{"formula": "Cu3Au-type Pd3Sn", "xc": "DFT-PBEsol", "remark": "doubtful: two programs disagree under PBEsol", "index of refraction n for 193 nm light": 1.516}
{"formula": "Ag5GaAs", "sg": "P4/mmm", "xc": "DFT-r2SCAN", "remark": "doubtful: two programs disagree under PBEsol", "index of refraction n for 193 nm light": 1.044, "absorption index k at 193 nm": 1.646}
{"formula": "orthorhombic PtCu3", "sg": "Pmm2, no. 25", "xc": "DFT-PBEsol", "remark": "doubtful: two programs disagree under PBEsol", "index of refraction n for 193 nm light": 1.371}